First-principles data

monoclinic ordered W0.5Mo0.5 in C2/m, monoclinic by r2SCAN => volume of the unit cell (12 atoms) 189.4 Å³, volume per atom 15.78 Å³
hexagonal AsTcZr in P-62m, hexagonal by r2SCAN => unit-cell volume 149.8 Å³, number of atoms in the cell 9, volume per atom 16.65 Å³
orthorhombic Sb3Sn in Pmm2, orthorhombic by SevenNet-0 (machine-learned potential) => cell volume V 126.2 Å³, number of formula units Z 1, volume per atom 31.54 Å³
TiRh2Al5 in Cm by r²SCAN+D3(BJ) => unit cell volume 232.9 Å³, number of formula units Z 2
CaBeSi in P63/mmc by r²SCAN+rVV10 => unit cell volume (6 atoms) 113.2 Å³
hexagonal Ni2Y in P6/mmm, hexagonal by r2SCAN => unit-cell volume 51.18 Å³, number of formula units Z 1, volume per atom 17.06 Å³
monoclinic MnMoSe4 in C2/m, monoclinic by rev-vdW-DF2 => unit cell volume (Z = 2) 242.7 Å³, volume per atom 20.23 Å³
cubic PtRu3 in Pm-3m, cubic by LDA => cell volume V 54.08 Å³, number of formula units Z 1
hexagonal LiPSn in P63mc, hexagonal by r2SCAN => volume of the conventional unit cell (Z = 2) 147.2 Å³
trigonal Ti2V in P-3m1, trigonal by rev-vdW-DF2 => volume of the unit cell (3 atoms) 46.58 Å³
orthorhombic Ga4IrLa2Rh in Amm2, orthorhombic by r2SCAN => unit cell volume 324.0 Å³, number of formula units Z 2, volume per atom 20.25 Å³
hexagonal ordered Cs2NaP0.5As0.5 in P-6m2, hexagonal by r2SCAN => cell volume V (8 atoms) 319.0 Å³
Cs5F4Cl in C2/m by PET-MAD-S 1.6 (machine-learned potential) => unit cell volume 597.8 Å³, number of atoms in the cell 20, volume per atom 29.89 Å³
orthorhombic Mg2O4Pt in Imma, orthorhombic by r2SCAN => conventional cell volume 309.7 Å³, number of formula units Z 4
Hf3Ti3S2Se10 in Cm by r²SCAN+D3(BJ) => cell volume V (Z = 2) 832.6 Å³
orthorhombic GeTaW2 in Ama2, orthorhombic by N12 => volume of the conventional unit cell (16 atoms) 249.3 Å³